MACE-MPA-0 (machine-learned potential) gives Ba$_{2}$OS$_{3}$Ti (space group Immm, No. 71) a mean atomic volume of 23.1 Å³ per atom.

PBEsol predicts that BaNiP$_{2}$V (space group I$\bar{4}$m2, No. 119) has a mean atomic volume of 18.6 Å³ per atom.

r²SCAN+rVV10 predicts that Au$_{2}$Bi$_{4}$Pd (space group C2/m, No. 12) has a mean atomic volume of 25.7 Å³ per atom.

rSCAN predicts that NbSe$_{3}$Sr (space group Pm$\bar{3}$m, No. 221) has a mean atomic volume of 26.2 Å³ per atom.

r²SCAN+U gives NpO$_{12}$Y$_{6}$ (space group R$\bar{3}$, No. 148) a mean atomic volume of 14.0 Å³ per atom.

r²SCAN+U gives Sr3Fe2O5 (space group Immm) a mean atomic volume of 14.6 Å³ per atom.

PET-MAD-S 1.6 (machine-learned potential) predicts that ordered ZnSe$_{0.25}$Te$_{0.75}$ (space group P$\bar{4}$m2, No. 115) has a mean atomic volume of 27.0 Å³ per atom.

r²SCAN+rVV10 predicts that Ti2Ni2InSb (space group I-42d) has a mean atomic volume of 17.0 Å³ per atom.

r²SCAN+rVV10 gives BiSnTe$_{2}$ (space group R$\bar{3}$m, No. 166) a mean atomic volume of 31.9 Å³ per atom.

r2SCAN gives BaGe$_{2}$Ru$_{2}$ (space group I4/mmm, No. 139) a mean atomic volume of 21.3 Å³ per atom.

EAM (force field) gives PbPt$_{6}$Ta (space group Amm2, No. 38) (biaxially strained by -1% in the (100) plane) (remark: doubtful: it relaxed to a cell whose proportions differ from the given one's by over 8%) a mean atomic volume of 17.8 Å³ per atom.

r2SCAN predicts that CoMn$_{3}$Nb$_{2}$ (space group P6$_{3}$/mmc, No. 194) has a mean atomic volume of 14.0 Å³ per atom.

r²SCAN+U gives CaCoF$_{5}$ (space group C2/c, No. 15) a mean atomic volume of 14.2 Å³ per atom.

r2SCAN gives AsGaSe (space group Pbam, No. 55) a mean atomic volume of 25.8 Å³ per atom.

r2SCAN gives LaMg3Ru (space group P21/m) a mean atomic volume of 23.2 Å³ per atom.

r2SCAN gives CsRb5BaSi8O20 (space group Pc) a mean atomic volume of 16.4 Å³ per atom.